DFT results

- MgAlAsSe (Pmn21): r2SCAN+rVV10 unit cell volume (Z = 2) 194.5 Å³
- sodium silver chloride Na4Ag3Cl8 (C2/m): r²SCAN unit cell volume 663.3 Å³, number of formula units Z 2, volume per atom 22.11 Å³
- orthorhombic SiS2 (Ibam): PBE+D3 unit cell volume (Z = 4) 285.8 Å³
- barium gallium tantalum oxide Ba2GaTaO6 (P4/mmm): PBE unit cell volume (10 atoms) 136.6 Å³
- As1 O2 (Pnma): r2SCAN+D3(BJ) unit cell volume 323.6 Å³, number of atoms in the cell 24
- ZnY2Pd3 intermetallic (P4/mmm): PBEsol unit cell volume (6 atoms) 110.5 Å³, volume per atom 18.41 Å³
- Cs2TeS2 (Cmc21): PBE unit cell volume 768.0 Å³, number of atoms in the cell 20, volume per atom 38.40 Å³
- scandium nickel arsenide ScNi4As2 (P42/mnm): PET-MAD-S 1.6 (machine-learned potential) unit cell volume (Z = 2) 184.4 Å³
- Rb2HgPuCl6 (P-1): r2SCAN+rVV10 unit cell volume 331.5 Å³, number of atoms in the cell 10, volume per atom 33.15 Å³
- gadolinium nickel tin germanide Gd2Ni8SnGe (Immm): PET-OMat-S (machine-learned potential) unit cell volume 356.2 Å³, number of formula units Z 2
- MgAg3Sn intermetallic (P21/m): r²SCAN unit cell volume 188.3 Å³, number of atoms in the cell 10
- indium protactinium oxide InPaO4 (C2/c): r²SCAN unit cell volume 309.1 Å³, number of atoms in the cell 24
- Pd (Fm-3m): PBE unit cell volume 61.86 Å³, number of atoms in the cell 4
- CrSb2Se6 (R3): rev-vdW-DF2 unit cell volume (hexagonal axes) 698.9 Å³, number of atoms in the cell 27
- As4 La8 P1 Sb3 (I4/mmm): r²SCAN unit cell volume 1011 Å³, number of atoms in the cell 32
- AsP5 (Cm): vdW-DF3-opt2 unit cell volume (12 atoms) 239.6 Å³
- MoP (P-6m2): PBEsol unit cell volume (Z = 1) 28.30 Å³
- Al2 As2 Bi1 In1 (P3m1): r²SCAN unit cell volume 165.7 Å³, number of formula units Z 1
- AgHg2AlS4 (I-42m): HSE06 unit cell volume (16 atoms) 377.4 Å³, volume per atom 23.59 Å³
- Sn7S2Se2Te3 (R-3m): PET-OMat-S (machine-learned potential) unit cell volume (hexagonal axes) 1216 Å³, number of formula units Z 3
- C4 Ge2 Pb3 Sn3 (Pmm2): r²SCAN unit cell volume (Z = 1) 255.1 Å³, volume per atom 21.26 Å³
- LuY2Al (P4/mmm): PBEsol unit cell volume 101.7 Å³, number of formula units Z 1
- C1 Si1 (Cm): SevenNet-0 (machine-learned potential) unit cell volume (20 atoms) 212.5 Å³, volume per atom 10.62 Å³
- Chevrel MgMo6S8: r²SCAN unit cell volume (hexagonal axes) 820.4 Å³, number of atoms in the cell 45, volume per atom 18.23 Å³